Mg2HgZnTe4 (C2) by DFT (PBE) -> conventional cell volume 539.5 Å³, number of formula units Z 2
Sc2WAl3 (P63/mmc) by r2SCAN meta-GGA -> conventional cell volume (Z = 2) 218.0 Å³
H2InI2Br3 (P1) by r2SCAN+D4 -> conventional cell volume (8 atoms) 261.9 Å³
CoCN2 (P63/mmc) by HSE06 hybrid DFT -> conventional cell volume (8 atoms) 70.72 Å³, volume per atom 8.840 Å³
NaCdIr2O6 (C2/m) by r2SCAN meta-GGA -> conventional cell volume (20 atoms) 287.0 Å³
Cu5AuSn2 (Amm2) by DFT (PBEsol) -> conventional cell volume (16 atoms) 236.1 Å³, volume per atom 14.76 Å³
TaW5 (Cmmm) by r2SCAN+D3(BJ) -> conventional cell volume 192.1 Å³, number of formula units Z 2
FeSi (Pm-3m) by MACE-MPA-0 (machine-learned potential) -> conventional cell volume 20.33 Å³, number of atoms in the cell 2, volume per atom 10.17 Å³